First-principles data

## NaGaTeS (space group I2$_1$2$_1$2$_1$, #24)
r2SCAN+SOC results
spin splitting ΔE$_{VB}$: 12 meV
spin-splitting coefficient α$_{VB}$: 0.24 eV Å
SOC-induced conduction-band spin splitting: 0.00 meV